rock-salt RbF (space group #225) by GGA-PBEsol -> coefficient of linear expansion at 300 K averaged over the three principal axes 34.67 10⁻⁶/K, mode-averaged Grüneisen parameter at T = 300 K 1.661, constant-pressure heat capacity (Cp) at 300 K 50.62 J/(mol K), standard entropy at 298.15 K 80.84 J/(mol K); vs experimental value: linear thermal expansion coefficient = 34 10⁻⁶/K (NaCl structure, 298 K, dilatometer), Grüneisen parameter = 1.37 (NaCl structure, 298 K, thermal expansion data), heat capacity = 12.2 cal/(mol K), standard entropy = 18 cal/(mol K) (298 K)
Sc₂Nb₃Si₄ (space group #62) by PET-MAD corrected by r2SCAN, by thermodynamic integration -> melting temperature 2450 K, ΔH_fus (DFT-corrected potential) 465.3 kJ/mol, volume change on fusion from a machine-learning potential with DFT corrections 7.8 %
Al₂NP (space group #166) by PET-OMAD-S (machine-learned potential) -> lowest optical phonon frequency at Γ (imaginary shown as negative) 229.5 cm-1, coefficient of linear expansion at 300 K averaged over the three principal axes 12.19 10⁻⁶/K, CTE perpendicular to c at 300 K 16.09 10⁻⁶/K, linear thermal expansion coefficient parallel to the c axis at 300 K 4.398 10⁻⁶/K, mode-averaged Grüneisen parameter at T = 300 K 1.986, constant-pressure heat capacity (Cp) at 300 K 84.24 J/(mol K)
NaLi₃H₄ (space group #221) by PET-OMAD-S (machine-learned potential) (remark: doubtful) -> coefficient of linear expansion at 300 K averaged over the three principal axes -6.583 10⁻⁶/K, mode-averaged Grüneisen parameter at T = 300 K -0.242, constant-pressure heat capacity (Cp) at 300 K 134.24 J/(mol K), standard entropy at 298.15 K 122.72 J/(mol K)
hexagonal Ag₂O by PET-OMAD-S (machine-learned potential) -> lowest optical phonon frequency at Γ (imaginary shown as negative) 126.2 cm-1, coefficient of linear expansion at 300 K averaged over the three principal axes 11.99 10⁻⁶/K, CTE perpendicular to c at 300 K -8.752 10⁻⁶/K, linear thermal expansion coefficient parallel to the c axis at 300 K 53.49 10⁻⁶/K, mode-averaged Grüneisen parameter at T = 300 K 1.483, constant-pressure heat capacity (Cp) at 300 K 71.10 J/(mol K); vs experimental value: Ag2O (Pn-3m): heat capacity = 15.67 cal/(mol K) (298.15 K)
Zn3HgSe4 (space group P-43m) by PET-OMAD-S (machine-learned potential) -> coefficient of linear expansion at 300 K averaged over the three principal axes 6.483 10⁻⁶/K, mode-averaged Grüneisen parameter at T = 300 K 0.695, constant-pressure heat capacity (Cp) at 300 K 191.52 J/(mol K), standard entropy at 298.15 K 316.08 J/(mol K)
Zn₄TeO₃ (space group #215) by GGA-PBEsol -> coefficient of linear expansion at 300 K averaged over the three principal axes 8.422 10⁻⁶/K, mode-averaged Grüneisen parameter at T = 300 K 1.065, constant-pressure heat capacity (Cp) at 300 K 178.24 J/(mol K), standard entropy at 298.15 K 234.64 J/(mol K)
YAu₂Sn (space group #225) by PET-OMAD-S (machine-learned potential) -> lowest optical phonon frequency at Γ (imaginary shown as negative) 75.16 cm-1, coefficient of linear expansion at 300 K averaged over the three principal axes 18.04 10⁻⁶/K, mode-averaged Grüneisen parameter at T = 300 K 2.647, constant-pressure heat capacity (Cp) at 300 K 102.24 J/(mol K), standard entropy at 298.15 K 204.32 J/(mol K)
Rb (space group Im-3m), at 2 GPa by GGA-PBEsol -> constant-pressure heat capacity (Cp) at 300 K 25.87 J/(mol K), standard entropy at 298.15 K 65.34 J/(mol K); vs experimental value: Rb (Im-3m) at ambient pressure: heat capacity = 31.062 J/(mol K) (298.15 K); Rb (cubic, Im-3m) at ambient pressure: standard entropy = 77 J/(mol K) (298 K)
BeZnS₂ (space group #160) by PET-OMAD-S (machine-learned potential) -> standard entropy at 298.15 K 88.48 J/(mol K)
AlB2 (space group P6/mmm) by PBEsol, harmonic -> top-to-bottom frequency ratio of the lowest-lying gap in the PBEsol phonon spectrum (1 when there is no gap) 1, E_ZPE from PBEsol phonons 93.4 meV per atom, PBEsol vibrational entropy S_vib at 298 K 36.3 J/(mol K); vs experimental value: standard entropy = 34.73 J/(mol K) (298.15 K)
BeGeF₆ (space group #148) by r2SCAN, harmonic, at constant volume -> molar heat capacity at constant volume at 298 K (harmonic, r²SCAN) 152.8 J/(mol K)
2H-AgGaO2 (space group P63/mmc) by PET-OMAD-S (machine-learned potential) -> standard entropy at 298.15 K 91.80 J/(mol K)
CsLaO₂ (space group #194) by r2SCAN, harmonic -> high-to-low edge ratio of the lowest-lying vibrational band gap at the r2SCAN level (1 if no gap opens) 1, E_ZPE (r2SCAN) 35.6 meV per atom, r²SCAN-calculated S_vib at 298 K 132.8 J/(mol K)
RbKBr₂ (space group #123) by PET-OMAD-S (machine-learned potential) -> coefficient of linear expansion at 300 K averaged over the three principal axes 41.90 10⁻⁶/K, mode-averaged Grüneisen parameter at T = 300 K 1.657, constant-pressure heat capacity (Cp) at 300 K 104.72 J/(mol K), standard entropy at 298.15 K 208.36 J/(mol K)
InGe₇ (space group #215), element: In by PBEsol, harmonic -> top-to-bottom frequency ratio of the lowest-lying gap in the PBEsol phonon spectrum (1 when there is no gap) 1, E_ZPE from PBEsol phonons 29.1 meV per atom, PBEsol vibrational entropy S_vib at 298 K 295.2 J/(mol K), In-projected mean phonon frequency from PBEsol 115 cm-1, mean force constant of In (PBEsol) 123 N/m, 1D u_rms (In, 0 K, PBEsol) 0.0442 angstrom